First-principles data

Task: estimate the r²SCAN+rVV10 with independent particles and HSE06's gap result for SnNa2O2 (Pbca).
Answer: IPA optical dielectric constant 4.28, V-number 6.4, variation of the optical absorption onset with polarisation 0.19 eV, theoretical maximum solar cell efficiency for a film 500 nm thick 3.4 % and linear absorption coefficient at a wavelength of 589 nm 0.00 per μm

Task: estimate the G₀W₀@HSE06 result for LiBeSi2P (P3m1) (start: HSE06).
Answer: minimum direct G0W0 band gap (HSE06 starting point) 2.68 eV and smallest vertical gap relative to the band gap Eg, both from HSE06-based G₀W₀ 1.08 eV

Task: estimate the DFT (PBEsol) result for rutile GeO2 (P42/mnm) (-3.6% (001) biaxial strain).
Answer: lowest zone-centre optic mode frequency (negative when imaginary) 131.3 1/cm

Task: estimate the r²SCAN+D4 result for AlSiCN (P3m1).
Answer: E_form -0.97 eV atom⁻¹

Q: What does DFT (PBE) give for MoTaN (P4/nmm) (uniaxial strain ε = +0.8% along [100])?
A: The length of lattice vector c is 7.825 Å, the ρ is 12.82 g/cm^3, the average nearest-neighbour interatomic distance is 2.193 Å, the shortest N–neighbor distance in the first coordination shell is 2.181 Å, the longest center-to-vertex distance in the N coordination polyhedron is 2.267 Å and the ⟨ε⊥⟩ is -0.221 %.
When unstrained MoTaN (Z phase, filled θ-CuTi type, P4/nmm) is measured, a = 3.081, c = 7.8 Å.

Task: estimate the r²SCAN+U result for RuMnO4 (I41/a).
Answer: V/N 9.9 A^3/atom

Task: estimate the r²SCAN+rVV10 result for HfIn2Cl6 (P21/c).
Answer: ρ 4.22 g/cm^3, energy above the convex hull of competing phases -55 meV/atom and E_coh 3.91 eV atom⁻¹

Q: What does r²SCANh give for PbLi2GeS4 (I-42m)?
A: The magnetization M is 0.00 μB/atom.

Q: What does r²SCAN, from the optical spectrum give for ZnSrSi (P63/mmc)?
A: The intraband plasma energy ħω_p is 1.77 eV.

Q: What does DFT (PBE) give for CuAu-ordered In0.5Ga0.5P (-2% (001) biaxial strain)?
A: The hole conductivity effective mass (directional harmonic mean) is 0.177 m₀.

Q: What does a calculation of effective masses (r²SCAN on HSE06's structure, without spin-orbit coupling) give for SnHfBa2O6 (P4/mmm)?
A: The hole effective mass in the lightest direction is 1.42 m₀, the highest hole effective mass in any crystal direction is 2.51 m₀, the energy separation to the next band at the valence band maximum is 0.00 eV, the minimum CB to CB+1 separation ΔE_min around the CBM is 0.97 eV, the smallest energy separation to the next band among states near the valence band maximum is 0.00 eV and the absolute CBM offset between spin channels is 0.00 eV.

Task: estimate the r2SCAN meta-GGA result for CoO2H (Pnnm).
Answer: E_form -1.24 eV atom⁻¹

Q: What does DFT (PBE) give for a tin atom occupying an antimony lattice site in Ga3SbS4 (I4/mmm) (site fraction 1/4)?
A: The electronic density of states near the Fermi level (within about 0.4 eV) is 0.407 states/eV per atom.

Task: estimate the r²SCAN+rVV10 result for the (01-12) surface of AlAcN2 (P3121).
Answer: E_surf 1.83 J/m2

Q: What does DFT (PBE) give for ordered HgTe0.5Se0.5 (P-4m2)?
A: The excess enthalpy over a mechanical mixture of F-43m HgTe and F-43m HgSe is 10.88 meV/atom.

Q: What does r2SCAN meta-GGA give for Si: the Si(001) surface with 1 B, 1 Cl and 2 Si added, structure 1c4535?
A: The energy change from the start is -0.46 eV.

Task: estimate the r²SCAN+rVV10 result for VLi2S2 (P-3m1).
Answer: E_form -1.36 eV atom⁻¹

Q: What does r²SCAN+rVV10 give for IrSrH7 (Cmcm)?
A: The magnetization M is 0.00 μB/atom.

Q: What does r2SCAN meta-GGA give for PtRh4ScP (P4/mmm)?
A: The photon-energy span of the hyperbolic band is 0.00 eV, the chroma C* is 6, the CIE L* is 76, the CIE a* is 1, the CIE 1976 colour parameter b* is -6 and the lowest plasma energy ħω_p over all polarisations is 4.67 eV.

Q: What does r²SCAN+D4 give for VZn2N3 (Cmc21)?
A: The ρ is 5.46 g/cm^3 and the energy above the convex hull of competing phases is -122 meV/atom.

Task: estimate the a learned potential, harmonic, on a structure that the potential relaxed and DFT didn't result for PbBaBr3Cl (Pmc21).
Answer: lowest zone-center optical phonon frequency (MLIP, imaginary shown as negative) 15 1/cm, ML-potential frequency of the top Gamma-point phonon excluding the LO shift 187 1/cm, lowest cell-doubling zone-boundary phonon frequency (MLIP, imaginary modes shown as negative) 7 1/cm, wavenumber of the largest imaginary mode from a machine-learned force field (written as negative, 0 if absent) 0 1/cm, phonon ω_max (MLIP) 204 1/cm and mean phonon frequency ⟨ω⟩ (MLIP) 96 1/cm

Q: What does r2SCAN meta-GGA give for PbIBr (Pnma)?
A: The ρ is 6.62 g/cm^3, the energy above the convex hull of competing phases is 25 meV/atom and the E_coh is 2.69 eV atom⁻¹.

Task: estimate the r2SCAN meta-GGA result for VBiCa2O6 (Cmc21).
Answer: E_form -2.70 eV atom⁻¹

Task: estimate the WC result for PdK2Br4 (P4/mmm) (+3% [001] uniaxial strain, lateral dimensions fixed) (remark: doubtful).
Answer: hole conductivity effective mass (directional harmonic mean) 3.707 m₀